CdC2O2N2H6I2 (space group P-1), holes | r2SCAN with spin–orbit coupling | Seebeck coefficient at 300 K and a carrier concentration of 1e+18 cm⁻³ 647 μV K⁻¹ | Seebeck coefficient at 300 K and a carrier concentration of 1e+19 cm⁻³ 448 μV K⁻¹ | Seebeck coefficient at 300 K and a carrier concentration of 1e+20 cm⁻³ 249 μV K⁻¹ | Seebeck coefficient at 300 K and a carrier concentration of 1e+21 cm⁻³ 43 μV K⁻¹
AlTaO₄ (space group C2/m, No. 12), holes | r2SCAN with spin–orbit coupling | Seebeck coefficient at 300 K and a carrier concentration of 1e+18 cm⁻³ 712 μV K⁻¹ | Seebeck coefficient at 300 K and a carrier concentration of 1e+19 cm⁻³ 514 μV K⁻¹ | Seebeck coefficient at 300 K and a carrier concentration of 1e+20 cm⁻³ 318 μV K⁻¹ | Seebeck coefficient at 300 K and a carrier concentration of 1e+21 cm⁻³ 141 μV K⁻¹
AgVF₆ (space group C2/m, No. 12), holes | HSE06 with spin–orbit coupling | Seebeck coefficient at 300 K and a carrier concentration of 1e+18 cm⁻³ 688 μV K⁻¹ | Seebeck coefficient at 300 K and a carrier concentration of 1e+19 cm⁻³ 490 μV K⁻¹ | Seebeck coefficient at 300 K and a carrier concentration of 1e+20 cm⁻³ 296 μV K⁻¹ | Seebeck coefficient at 300 K and a carrier concentration of 1e+21 cm⁻³ 130 μV K⁻¹
LaScO2S (space group P4mm), electrons | r2SCAN with spin–orbit coupling | Seebeck coefficient at 300 K and a carrier concentration of 1e+18 cm⁻³ -548 μV K⁻¹ | Seebeck coefficient at 300 K and a carrier concentration of 1e+19 cm⁻³ -351 μV K⁻¹ | Seebeck coefficient at 300 K and a carrier concentration of 1e+20 cm⁻³ -168 μV K⁻¹ | Seebeck coefficient at 300 K and a carrier concentration of 1e+21 cm⁻³ -72 μV K⁻¹